Simulation summary

SrSeO3 in P21/m, electrons
functional: r2SCAN + SOC
thermoelectric power at 600 K and a carrier density of 1e+18 cm⁻³: -724 μV/K
thermoelectric power at 600 K and a carrier density of 1e+19 cm⁻³: -526 μV/K
thermoelectric power at 600 K and a carrier density of 1e+20 cm⁻³: -330 μV/K
thermoelectric power at 600 K and a carrier density of 1e+21 cm⁻³: -148 μV/K

rhombohedral BaGe7P12 in R-3, p-type conduction
functional: r2SCAN + SOC
remark: The undoped crystal's own electrons and holes change the coefficient by 10 μV/K or more up to 10¹⁸ per cm³ at 900 K, and the second set's often at heavier doping and lower temperature too. Those values hang on the gap, and on giving electrons and holes the same relaxation time. r2SCAN usually makes a gap too narrow. HSE06 gives these bands a gap of 1.62 eV
thermoelectric power at 600 K and a carrier density of 1e+18 cm⁻³: 632 μV/K
thermoelectric power at 600 K and a carrier density of 1e+19 cm⁻³: 434 μV/K
thermoelectric power at 600 K and a carrier density of 1e+20 cm⁻³: 247 μV/K
thermoelectric power at 600 K and a carrier density of 1e+21 cm⁻³: 102 μV/K

triclinic ordered Ge0.1875Si0.8125 in P1, p-type conduction
functional: r2SCAN + SOC
remark: The undoped crystal's own electrons and holes change the coefficient by 10 μV/K or more up to 10¹⁹ per cm³ at 900 K, and the second set's often at heavier doping and lower temperature too. Those values hang on the gap, and on giving electrons and holes the same relaxation time. r2SCAN usually makes a gap too narrow. HSE06 gives these bands a gap of 1.07 eV
thermoelectric power at 600 K and a carrier density of 1e+18 cm⁻³: 586 μV/K
thermoelectric power at 600 K and a carrier density of 1e+19 cm⁻³: 396 μV/K
thermoelectric power at 600 K and a carrier density of 1e+20 cm⁻³: 208 μV/K
thermoelectric power at 600 K and a carrier density of 1e+21 cm⁻³: 57 μV/K

C16H16CdO10S in C2, electrons
functional: HSE06 + SOC
remark: The electrons are so heavy that they may hop rather than move in bands, which the calculation assumes
thermoelectric power at 600 K and a carrier density of 1e+18 cm⁻³: -738 μV/K
thermoelectric power at 600 K and a carrier density of 1e+19 cm⁻³: -539 μV/K
thermoelectric power at 600 K and a carrier density of 1e+20 cm⁻³: -339 μV/K
thermoelectric power at 600 K and a carrier density of 1e+21 cm⁻³: -125 μV/K